Computed values

Calculations on cerium yttrium sulfide (Ce₃YS₄) (space group Pm3̄m) with r²SCAN yield a formation energy from the elements of -2.31 eV/atom.
Calculations on ZrCuSn (space group P-6m2) with r²SCAN yield a formation energy from the elements of -0.39 eV/atom.
With SCAN, we obtain for Mo₃ZrCN (space group Imm2) (remark: doubtful: it includes the strain energy of another functional's geometry) a formation energy from the elements of -0.42 eV/atom.
Calculations on TaZrMo2P4 (space group Pmm2) with r2SCAN+SOC yield a formation energy from the elements of -0.92 eV/atom.